Simulation summary

(110)-oriented orthorhombic InLa<sub>3</sub>O<sub>6</sub> surface (space group Cmc2<sub>1</sub>), terminated by O over La, from the bulk band edges / r²SCAN / surface electron affinity 1.90 eV
(110)-oriented tetragonal AlGaBaTe<sub>4</sub> surface (space group P4/nbm), terminated by half a layer of Ba over Te, from the bulk band edges / HSE06 / surface electron affinity 2.54 eV
(010)-oriented monoclinic BaCs<sub>2</sub>I<sub>4</sub> surface (space group C2/m), 12.7 Å thick / r²SCAN+D4 / surface electron affinity 2.00 eV
(010)-oriented orthorhombic NiAgF<sub>3</sub> surface (space group Cmcm), terminated by Ag over 2 F, from the bulk band edges / HSE06 / surface electron affinity 2.33 eV
(110)-oriented orthorhombic SrAlO<sub>4</sub>B surface (space group Pccn), terminated by O over O and Al, from the bulk band edges / r²SCAN / surface electron affinity 2.47 eV
(110)-oriented orthorhombic ordered Mg<sub>0.5</sub>Zn<sub>0.5</sub>Se surface (space group Pmn2<sub>1</sub>), terminated by MgZnSe<sub>2</sub> over MgZnSe<sub>2</sub>, from the bulk band edges / r²SCAN+rVV10 / surface electron affinity 3.75 eV
CdHfF6, (001) film, about 8 Å thick, with H for the outermost F / HSE12s / electron affinity 3.68 eV
CsNiCl3 (space group P63/mmc), (11-20) surface, ending in half a plane of CsNiCl over Cl, from the bulk band edges / r²SCAN+U+rVV10 / surface electron affinity 2.75 eV
ceria (CeO<sub>2</sub>), (110) facet, terminated by CeO<sub>2</sub> over CeO<sub>2</sub>, from the bulk band edges / HSE06 / surface electron affinity 2.55 eV; vs measured: CeO2 (Fm-3m): surface electron affinity 4 eV (from conduction band minimum versus vacuum)
ScSbSe3, sheet, -0.8% biaxial strain in its plane / r²SCAN (remark: doubtful) / electron affinity 5.08 eV
(001)-oriented monoclinic CaSb<sub>10</sub>O<sub>10</sub>S<sub>6</sub> surface (space group C2/c), terminated by O over S, from the bulk band edges / HSE06 / surface electron affinity 3.67 eV
(110)-oriented cubic ordered GaAs<sub>0.25</sub>P<sub>0.75</sub> surface (space group P-43m), terminated by Ga<sub>2</sub>AsP over Ga<sub>2</sub>P<sub>2</sub>, from the bulk band edges / HSE06 / surface electron affinity 3.67 eV
(100)-oriented orthorhombic Bi<sub>2</sub>CsF<sub>7</sub> surface (space group Cmmm), 14.5 Å thick / HSE06 / surface electron affinity 2.50 eV
(001)-oriented triclinic Nb<sub>8</sub>Li<sub>7</sub>O<sub>24</sub> surface (space group P1), terminated by O over O, O and 2 Nb, from the bulk band edges / HSE06 / surface electron affinity 5.86 eV
ZnB2C8N8, sheet / r²SCAN / electron affinity 4.43 eV
La4As2O3S6 (space group Iba2), (010) surface, ending in half a plane of O over LaS, from the bulk band edges / r²SCAN / surface electron affinity 3.21 eV
Al2GeTe (space group I-42d), (110) surface, 10.5 Å film / HSE06 / surface electron affinity 4.24 eV
GaAl4Sb5 (space group Imm2), (010) surface, ending in AlSb over AlSb and GaSb, from the bulk band edges / r²SCAN+rVV10 / surface electron affinity 3.70 eV
WMoS3Se (space group C2/m), sheet, 2 layers / rVV10 / surface electron affinity 4.55 eV
(110)-oriented cubic K<sub>3</sub>Sb surface, terminated by K<sub>3</sub>Sb over K<sub>3</sub>Sb, from the bulk band edges / HSE06 / surface electron affinity 1.76 eV; vs measured: K3Sb (cubic, Fm-3m): surface electron affinity 0.9 eV (p-type photocathode)
(010)-oriented monoclinic NbCrO<sub>4</sub> surface (space group C2/m), terminated by NbCrO4 over NbCrO4, from the bulk band edges / HSE06 / surface electron affinity 3.16 eV
(100)-oriented melilite-type Be<sub>2</sub>LiNa<sub>2</sub>F<sub>7</sub> surface, terminated by F over BeF, from the bulk band edges / HSE06 / surface electron affinity 0.56 eV
NaSnF2Br (space group P21/m), (001) surface, 7.7 Å film / MS0 / surface electron affinity 1.94 eV
(010)-oriented triclinic Cu<sub>3</sub>Ag<sub>3</sub>P<sub>2</sub>S<sub>8</sub> surface (space group P1), terminated by S over Cu<sub>2</sub>S, from the bulk band edges / r²SCAN / surface electron affinity 3.99 eV